DFT results

r2SCAN meta-GGA gives Fe₇Al (No. 123) a unit cell volume of 96.96 Å³ and a number of atoms in the cell of 8. PET-OMat-S (machine-learned potential) predicts that NbMnNiAl (F-43m) has a conventional cell volume (16 atoms) of 216.0 Å³. r2SCAN+U predicts that Li₂FeF₄ (No. 136) has a unit cell volume (14 atoms) of 180.3 Å³. SevenNet-l3i5 (machine-learned potential) gives PdAu₄Ag₃ (No. 139) a unit cell volume of 283.9 Å³ and a number of atoms in the cell of 16. PBEsol+D3(BJ)+SOC predicts that IrB (No. 63) has a unit cell volume of 85.66 Å³ and a number of atoms in the cell of 8. r2SCAN+U gives CaFeO₂Cl (No. 12) a unit cell volume of 325.4 Å³ and a number of atoms in the cell of 20. r2SCAN meta-GGA predicts that Sr9Ca17BeO27 (R3m) has a unit cell volume (hexagonal axes, 162 atoms) of 2396 Å³. r2SCAN meta-GGA predicts that V₂Mo (No. 139) has a cell volume V of 83.69 Å³ and a number of formula units Z of 2. GFN1-xTB (tight binding) gives Ge₇C (No. 8) a cell volume V (16 atoms) of 340.8 Å³. r2SCAN+rVV10 gives MgPuCl₆ (No. 12) a unit cell volume of 419.0 Å³ and a number of formula units Z of 2. MACE-MPA-0 (machine-learned potential) gives CuZn5O6 (P31m) a conventional cell volume of 148.4 Å³ and a number of formula units Z of 1. HSE06 hybrid DFT gives HfZrMo₄O₁₆ (No. 5) a unit cell volume (44 atoms) of 571.5 Å³ and a volume per atom of 12.99 Å³. HSE06 hybrid DFT predicts that Sr₄ZnIn (No. 123) has a unit cell volume of 240.4 Å³, a number of formula units Z of 1 and a volume per atom of 40.06 Å³. r2SCAN+rVV10 predicts that Rb₅PSe₄Cl₂ (No. 38) has a cell volume (Z = 2) of 861.6 Å³ and a volume per atom of 35.90 Å³. SevenNet-0 (machine-learned potential) gives Al₆P₄AsSb (No. 8) a conventional cell volume of 537.4 Å³ and a number of formula units Z of 2. r2SCAN+rVV10 gives BiNbO5 (P21/c) a unit-cell volume (Z = 4) of 352.0 Å³ and a volume per atom of 12.57 Å³.